DFT results

r2SCAN+rVV10 predicts that Ce3 K3 Pu1 S8 in R-3m, rhombohedral has a volume of 29 Å³ per atom.